Calculated properties

We ran r2SCAN on Pt2Ti3C2 (R-3m) and found that its net moment per formula unit is 0.00 μB. When CuAcS2 (P21/c) is calculated with r2SCAN, the net moment per formula unit is 0.00 μB. We ran r2SCAN+U on Mn2Fe3VO8 (Cm) and found that its net moment per formula unit is 3.00 μB. We ran PBE on NaOCN (Ima2) and found that its net moment per formula unit is 0.00 μB.